DFT results

Task: estimate the GGA-PBE result for PtRu₅ in R32, rhombohedral.
Answer: cell volume (hexagonal axes) 252.0 Å³, number of formula units Z 3 and volume per atom 14.00 Å³

Task: estimate the PET-OMat-S (machine-learned potential) result for O₂ScY in R-3m, rhombohedral.
Answer: volume of the conventional unit cell (hexagonal axes) 202.4 Å³ and number of formula units Z 3

Task: estimate the GGA-PBEsol result for NbSi₄Zr₅ in P4/m, tetragonal.
Answer: unit cell volume 177.8 Å³ and number of formula units Z 1

Q: What does GGA-PBEsol give for ScPb2TaO6 in I4/m?
A: The unit cell volume is 263.6 Å³ and the number of atoms in the cell is 20.

Task: estimate the PET-OMAD-S (machine-learned potential) result for Cd₃HgSe₄ in Cm, monoclinic.
Answer: cell volume 452.8 Å³ and number of formula units Z 2

Task: estimate the r²SCAN result for monteponite (CdO).
Answer: conventional cell volume (Z = 4) 104.3 Å³

Q: What does HSE give for Hf₂Si in P-62m, hexagonal?
A: The cell volume V (9 atoms) is 170.8 Å³ and the volume per atom is 18.98 Å³.

Q: What does optB88-vdW+U give for Pt₂ScZn₂ in P4/mmm, tetragonal?
A: The cell volume is 85.60 Å³ and the number of formula units Z is 1.

Task: estimate the LDA result for Al₂Ga₄N₅P in P3m1, trigonal.
Answer: volume of the conventional unit cell (12 atoms) 144.6 Å³

Q: What does MACE-MPA-0 (machine-learned potential) give for AuPt₂ in I4/mmm, tetragonal?
A: The unit cell volume is 98.79 Å³ and the number of atoms in the cell is 6.

Task: estimate the r²SCAN result for ErNiRh2B in P4/mmm.
Answer: unit cell volume 68.15 Å³, number of atoms in the cell 5 and volume per atom 13.63 Å³

Task: estimate the r2SCAN+rVV10 result for InMg₂NaTe₄ in I-42m, tetragonal.
Answer: unit cell volume (16 atoms) 565.8 Å³

Task: estimate the r²SCAN result for Ir₅La in P6/mmm, hexagonal.
Answer: conventional cell volume (Z = 1) 106.7 Å³

Q: What does PET-OMAD-S (machine-learned potential) give for AlLiS₄Si in I-4, tetragonal?
A: The conventional cell volume is 292.7 Å³ and the number of formula units Z is 2.

Q: What does MACE-MPA-0 (machine-learned potential) give for Sc2Si2Se7 in C2/m?
A: The conventional cell volume (Z = 2) is 600.7 Å³.

Task: estimate the GGA-PBE result for rocksalt OSr.
Answer: conventional cell volume 140.1 Å³, number of formula units Z 4 and volume per atom 17.52 Å³

Q: What does PET-OMat-S (machine-learned potential) give for Sb in Pm-3m, cubic?
A: The cell volume is 29.64 Å³ and the number of atoms in the cell is 1.

Task: estimate the r²SCAN result for BaAl2GeSi in I4mm.
Answer: volume of the unit cell 234.5 Å³ and number of formula units Z 2

Q: What does GGA-PBEsol give for B₂GaP₃ in Cmc2₁, orthorhombic?
A: The cell volume V is 341.3 Å³, the number of formula units Z is 4 and the volume per atom is 14.22 Å³.

Q: What does r²SCAN give for C₆FSr in P6₃/mmc, hexagonal?
A: The volume of the unit cell (Z = 2) is 172.6 Å³.

Task: estimate the r²SCAN result for BCo₄Tm in P6/mmm, hexagonal.
Answer: cell volume V 144.2 Å³ and number of atoms in the cell 12

Task: estimate the r²SCAN result for AgZn2AlS4 in I-42m.
Answer: unit cell volume (Z = 2) 325.6 Å³

Task: estimate the r²SCAN result for Si₃Y₄ in I-43d, cubic.
Answer: unit-cell volume 680.4 Å³ and number of atoms in the cell 28

Task: estimate the r²SCAN result for N₆Np₃P in Cmc2₁, orthorhombic.
Answer: volume of the conventional unit cell (Z = 4) 534.4 Å³